DFT results

With DFT-r2SCAN, we obtain for Yb6NpO12 [R-3] a volume of the unit cell (hexagonal axes) of 760.9 Å³ and a number of atoms in the cell of 57.

With r2SCAN+rVV10, we obtain for MnNi2Bi [Pmmn, orthorhombic] a volume of the unit cell of 1238 Å³ and a number of formula units Z of 18.

With r2SCAN+rVV10, we obtain for Sc2Pd [Fd-3m] a volume of the unit cell of 1908 Å³ and a number of formula units Z of 32.

Calculations on TaRhCu2 [P4/mmm] with DFT-PBEsol yield a volume of the unit cell (Z = 1) of 54.24 Å³.

Calculations on LiGaC4N4 [P-43m, cubic] with SCAN+rVV10 yield a volume of the unit cell of 203.2 Å³, a number of formula units Z of 1 and a volume per atom of 20.32 Å³.

Calculations on Cs2NaAlBr6 [Fm-3m, cubic] with DFT (LDA) yield a volume of the unit cell (Z = 4) of 1191 Å³.

Calculations on Y5AlSi6O21 [P1] with PBE0 yield a volume of the unit cell (Z = 1) of 400.9 Å³ and a volume per atom of 12.15 Å³.

With PET-MAD-S 1.6 (machine-learned potential), we obtain for MgIn2GeN4 [I-42m, tetragonal] a volume of the unit cell of 218.3 Å³ and a number of atoms in the cell of 16.

With DFT-r2SCAN, we obtain for Ta3NbB4 [Pm-3m, cubic] a volume of the unit cell of 96.66 Å³ and a number of formula units Z of 1.

Calculations on HfZrO [P2/m, monoclinic] with DFT-PBEsol yield a volume of the unit cell (6 atoms) of 91.93 Å³.

With DFT-r2SCAN, we obtain for LiSn2As2 [R-3m, rhombohedral] a volume of the unit cell (hexagonal axes, 15 atoms) of 356.6 Å³.

With DFT-r2SCAN, we obtain for Sr4Ga3Si [Pmm2, orthorhombic] a volume of the unit cell (Z = 1) of 242.7 Å³ and a volume per atom of 30.34 Å³.

Calculations on B5N3Sb2 [R3m, rhombohedral] with DFT-PBEsol yield a volume of the unit cell (hexagonal axes) of 310.3 Å³, a number of atoms in the cell of 30 and a volume per atom of 10.34 Å³.

With r2SCAN+rVV10, we obtain for Y2BiO2 [I4/mmm] a volume of the unit cell (Z = 2) of 199.3 Å³ and a volume per atom of 19.93 Å³.

With rev-vdW-DF2, we obtain for TiMo2SSe5 [P3m1, trigonal] a volume of the unit cell (Z = 1) of 180.9 Å³.

Calculations on KYF2I2 [R3m] with PET-MAD-S 1.6+D3(BJ) (machine-learned potential) yield a volume of the unit cell (hexagonal axes) of 482.7 Å³ and a number of atoms in the cell of 18.